Calculated properties

We ran r2SCAN on In5RhMg2 (P4/mmm) and found that its unit cell volume (8 atoms) is 179.5 Å³. We ran r2SCAN on Ga2Ti6O (P-3m1) and found that its unit cell volume (Z = 1) is 131.9 Å³. We ran r2SCAN on TaZrC2 (P4/mmm) and found that its volume of the unit cell (Z = 1) is 48.00 Å³ and its volume per atom is 12.00 Å³. When rock-salt lithium bromide (Fm-3m) is calculated with r2SCAN0, the volume of the unit cell is 163.3 Å³ and the number of atoms in the cell is 8. We ran r2SCAN on Co2MnP2 (I4/mmm) and found that its conventional cell volume (10 atoms) is 122.9 Å³. We ran LDA on dicalcium nitride (R-3m) and found that its conventional cell volume (hexagonal axes, 9 atoms) is 197.5 Å³. We ran r2SCAN+rVV10 on CdAgLaAs2 (P3m1) and found that its cell volume is 119.8 Å³ and its number of atoms in the cell is 5. When Co3Fe2 (I4/mmm) is calculated with r2SCAN, the unit cell volume (Z = 2) is 113.0 Å³ and the volume per atom is 11.30 Å³. When FeTi3Co4 (Im-3m) is calculated with EAM (force field), the unit cell volume is 213.0 Å³ and the number of formula units Z is 2. When Ga2MgSiN4 (I-42m) is calculated with r2SCAN, the volume of the unit cell (16 atoms) is 175.5 Å³. When Al3Ag2Sr2 (C2/m) is calculated with r2SCAN, the unit cell volume (14 atoms) is 337.0 Å³. We ran r2SCAN on In3B4 (C2/m) and found that its cell volume V is 2438 Å³ and its number of atoms in the cell is 154. When InSb2O4Br (P4/mmm) is calculated with LDA, the volume of the conventional unit cell is 122.6 Å³ and the number of formula units Z is 1. When cubic silicon pyrophosphate (Pa-3) is calculated with vdW-DF3-opt2, the cell volume is 452.4 Å³, the number of atoms in the cell is 40 and the volume per atom is 11.31 Å³. We ran PBE on Mn3RuO8 (Pm) (remark: not the ground state; doubtful) and found that its unit cell volume is 128.5 Å³ and its number of atoms in the cell is 12. When MgLiAs (F-43m) is calculated with HSE06, the unit-cell volume (Z = 4) is 234.2 Å³ and the volume per atom is 19.52 Å³. When CdSc4Hf(AsO4)6 (C2) is calculated with r2SCAN, the cell volume V is 759.6 Å³ and the number of formula units Z is 2. When wurtzite ZnSe (P63mc) is calculated with MACE-MPA-0 (machine-learned potential), the conventional cell volume (4 atoms) is 95.23 Å³. We ran optB86b-vdW on Nb2Sn2Se4Cl3 (R3) and found that its unit cell volume (hexagonal axes) is 1746 Å³, its number of atoms in the cell is 66 and its volume per atom is 26.46 Å³. When Hg2O (Pn-3m) is calculated with LDA, the cell volume (Z = 2) is 130.9 Å³. When Th2Zn6Lu2O6S7 (P3m1) is calculated with r2SCAN, the volume of the unit cell (23 atoms) is 409.4 Å³. When PtZrS3Te (P3m1) is calculated with LDA, the volume of the conventional unit cell (6 atoms) is 126.3 Å³ and the volume per atom is 21.05 Å³. When YNaRb2Br6 (P2_1/c) is calculated with r2SCAN+rVV10, the volume of the conventional unit cell (20 atoms) is 672.6 Å³. When CuAuSc (Cmcm) is calculated with PBEsol, the unit-cell volume is 202.3 Å³, the number of formula units Z is 4 and the volume per atom is 16.86 Å³. We ran LDA on lead selenide (I4/mmm) and found that its unit cell volume (8 atoms) is 230.8 Å³ and its volume per atom is 28.85 Å³. We ran PBEsol on Ba2ZnSi (Amm2) and found that its cell volume V (8 atoms) is 252.6 Å³. We ran PBEsol on Hf2WIrO8 (Cmm2) and found that its unit cell volume (24 atoms) is 281.4 Å³ and its volume per atom is 11.73 Å³. When Ga2Rh4Mn3Zr (R-3m) is calculated with r2SCAN, the volume of the conventional unit cell (hexagonal axes, 30 atoms) is 439.2 Å³. When CdK2F2Br2 (P4/mmm) is calculated with rev-vdW-DF2, the cell volume (Z = 1) is 191.8 Å³. When ReVB (Cmcm) is calculated with PBE, the volume of the unit cell (Z = 4) is 132.5 Å³. When NbGaBa2O6 (R-3m) is calculated with r2SCAN, the cell volume V (hexagonal axes) is 828.6 Å³ and the number of formula units Z is 6. When NpAu2In (Fm-3m) is calculated with r2SCAN, the unit cell volume (Z = 4) is 353.6 Å³.